First-principles data

Within r2SCAN+U, NpSr2Na2O6 (C2/m) is found to have a conventional cell volume (22 atoms) of 374.9 Å³. Within r2SCAN meta-GGA, Ti5Nb (Cm) is found to have a conventional cell volume of 209.3 Å³, a number of formula units Z of 2 and a volume per atom of 17.44 Å³. Within r2SCAN meta-GGA, RuPd4Pt15 (P4/mmm) is found to have a conventional cell volume (Z = 1) of 302.8 Å³. Within GGA-PBEsol, Al5InSb2As4 (Pm) is found to have a conventional cell volume of 309.4 Å³ and a number of atoms in the cell of 12. Cd3Mg2S4Se (R3m) was studied in GGA-PBEsol, where its conventional cell volume (hexagonal axes, 30 atoms) equals 734.7 Å³. Sr2Zn2Si3 (Cmcm) was studied in r2SCAN meta-GGA, where its conventional cell volume (28 atoms) equals 591.9 Å³ and its volume per atom equals 21.14 Å³. Ta3V2 (I4/mmm) was studied in PET-OMat-S (machine-learned potential), where its conventional cell volume equals 164.0 Å³, its number of formula units Z equals 2 and its volume per atom equals 16.40 Å³. Within GGA-PBE, SnCoNb half-Heusler is found to have a conventional cell volume (12 atoms) of 212.5 Å³. Zn5PtRh4 (P4/mmm) was studied in r2SCAN meta-GGA, where its conventional cell volume (10 atoms) equals 134.4 Å³ and its volume per atom equals 13.44 Å³. SnCa6SiO2 (P4/mmm) was studied in PBEsol+D3, where its conventional cell volume equals 206.3 Å³, its number of formula units Z equals 1 and its volume per atom equals 20.63 Å³. Within GGA-PBEsol, Sc2TeSe (R3m) is found to have a conventional cell volume (hexagonal axes) of 262.1 Å³, a number of atoms in the cell of 12 and a volume per atom of 21.84 Å³. Within HISS, NiMn6As2 (P-62m) (remark: doubtful) is found to have a conventional cell volume of 159.0 Å³ and a number of atoms in the cell of 9. Rh3MnHf4 (P4/mmm) was studied in GGA-PBEsol, where its conventional cell volume (8 atoms) equals 131.4 Å³. MnTe (Fm-3m) was studied in rSCAN (remark: not the ground state), where its conventional cell volume equals 201.6 Å³, its number of atoms in the cell equals 8 and its volume per atom equals 25.20 Å³. Within MACE-MPA-0 (machine-learned potential), GaNbZrC (P63mc) is found to have a conventional cell volume of 126.8 Å³, a number of formula units Z of 2 and a volume per atom of 15.86 Å³. SnCrTlS4 (P2/m) was studied in r2SCAN+rVV10, where its conventional cell volume equals 167.0 Å³ and its number of formula units Z equals 1. Within r2SCAN meta-GGA, Al3Te2Se2 (C2/m) is found to have a conventional cell volume of 331.5 Å³, a number of atoms in the cell of 14 and a volume per atom of 23.68 Å³. Within r2SCAN meta-GGA, Ru3HfC (Pm-3m) is found to have a conventional cell volume (5 atoms) of 66.90 Å³. Within MS2, AuCs2H5 (I4mm) is found to have a conventional cell volume of 368.6 Å³, a number of atoms in the cell of 16 and a volume per atom of 23.03 Å³. Within GGA-PBEsol, Sb3NbO7 (C2221) is found to have a conventional cell volume (44 atoms) of 614.7 Å³ and a volume per atom of 13.97 Å³. rock-salt YN was studied in r2SCAN meta-GGA, where its conventional cell volume (Z = 4) equals 117.4 Å³ and its volume per atom equals 14.68 Å³. RhAsS (P213) was studied in PET-MAD-S 1.6 (machine-learned potential), where its conventional cell volume (12 atoms) equals 196.0 Å³ and its volume per atom equals 16.33 Å³. Within r2SCAN meta-GGA, Zn6MgCa12 (Im-3) is found to have a conventional cell volume (38 atoms) of 1192 Å³. Within r2SCAN+rVV10, CeTlBr6 (R-3) is found to have a conventional cell volume (hexagonal axes) of 798.7 Å³ and a number of atoms in the cell of 24. SnSi5C4Ge2 (P3m1) was studied in SevenNet-0 (machine-learned potential), where its conventional cell volume equals 172.1 Å³ and its number of atoms in the cell equals 12. Within r2SCAN+D3(BJ), Sn2MgCaO6 (R3) is found to have a conventional cell volume (hexagonal axes) of 363.4 Å³ and a number of atoms in the cell of 30. Within r2SCAN+rVV10, In2PSb (R3m) is found to have a conventional cell volume (hexagonal axes) of 717.7 Å³ and a number of formula units Z of 6. Within GGA-PBEsol, Hg3ZnSeTe3 (R3m) is found to have a conventional cell volume (hexagonal axes) of 750.3 Å³, a number of formula units Z of 3 and a volume per atom of 31.26 Å³. Within PET-OMat-S (machine-learned potential), PtRu2Sc3 (Cmmm) is found to have a conventional cell volume of 202.6 Å³, a number of atoms in the cell of 12 and a volume per atom of 16.88 Å³. Within r2SCAN meta-GGA, ilmenite BiNaO3 (R-3) is found to have a conventional cell volume (hexagonal axes, Z = 6) of 429.8 Å³ and a volume per atom of 14.33 Å³. Within MACE-MPA-0 (machine-learned potential), FeAgBr2I2 (C2) (remark: doubtful: it relaxed to a cell whose proportions differ from the given one's by over 8%) is found to have a conventional cell volume (12 atoms) of 471.7 Å³ and a volume per atom of 39.31 Å³. Within r2SCAN meta-GGA, PoO2 (Fm-3m) is found to have a conventional cell volume (12 atoms) of 162.1 Å³ and a volume per atom of 13.51 Å³.